Simulation summary

Calculations on LaOBiS2 in P4/nmm with SevenNet-l3i5+D3(BJ) (machine-learned potential) yield a unit cell volume of 223.6 Å³, a number of atoms in the cell of 10 and a volume per atom of 22.36 Å³.

With r²SCAN, we obtain for Ca4MgZnO6 in C2/m a conventional cell volume (24 atoms) of 294.1 Å³.

Calculations on Rh2MgGe2 in #139 with r²SCAN yield a unit cell volume of 168.7 Å³ and a number of atoms in the cell of 10.

Calculations on MoPt2Au2 in P-3m1 with OFR2 yield a conventional cell volume (Z = 1) of 79.90 Å³.

With SCAN, we obtain for rock-salt tantalum carbide in #225 a unit cell volume of 87.89 Å³, a number of formula units Z of 4 and a volume per atom of 10.99 Å³.

With optPBE-vdW, we obtain for Au2ScLuBa2Te6 in #12 a unit cell volume of 758.8 Å³ and a number of formula units Z of 2.

With PBEsol, we obtain for BiIn2Ni6Sb in #25 a cell volume V (10 atoms) of 155.4 Å³.

Calculations on Zn2Pt2Sm in #123 with PBEsol yield a unit cell volume of 93.37 Å³ and a number of formula units Z of 1.